* Sn2Au3Sr [C2/m, No. 12]: r²SCAN permittivity at 633 nm (ε1) -7.3, permittivity at 633 nm (ε2) 22
* SrPd [P63/mmc]: r²SCAN permittivity at 633 nm (ε1) 3.0, permittivity at 633 nm (ε2) 5.6
* GaCu4Pd7 [P-3m1, No. 164]: r²SCAN permittivity at 633 nm (ε1) -10, permittivity at 633 nm (ε2) 17
* Ir6FeCr [P4/mmm, No. 123]: r²SCAN permittivity at 633 nm (ε1) -9.1, permittivity at 633 nm (ε2) 40
* In6Ag6La [Immm, No. 71]: r²SCAN permittivity at 633 nm (ε1) -16, permittivity at 633 nm (ε2) 24
* AgPd2La [R-3m, No. 166]: r²SCAN permittivity at 633 nm (ε1) 0.66, permittivity at 633 nm (ε2) 14
* Bi2La4SbN2 [C2/m, No. 12]: r2SCAN+rVV10 permittivity at 633 nm (ε1) 2.8, permittivity at 633 nm (ε2) 17
* PdRh6Mo5 [Immm, No. 71]: r²SCAN permittivity at 633 nm (ε1) -12, permittivity at 633 nm (ε2) 45
* Zn3Sr3Si [C2/m, No. 12]: r²SCAN permittivity at 633 nm (ε1) -1.0, permittivity at 633 nm (ε2) 12
* CeAuCd [P-62m]: r²SCAN permittivity at 633 nm (ε1) -5.5, permittivity at 633 nm (ε2) 16
* LaCu10Ag [Pmmm]: r²SCAN permittivity at 633 nm (ε1) -9.7, permittivity at 633 nm (ε2) 15
* SrMg11Zn [C2/m]: r²SCAN permittivity at 633 nm (ε1) -26, permittivity at 633 nm (ε2) 16